Q: What does r²SCAN with the coupling to phonons give for C4 N1 Nb5 (C2/m)?
A: The Sommerfeld coefficient γ in r2SCAN is 19.40 mJ/(mol K²).

Q: What does r²SCAN with the coupling to phonons give for C2 Sn1 Ta4 (Cmcm)?
A: The Sommerfeld coefficient γ in r2SCAN is 10.23 mJ/(mol K²).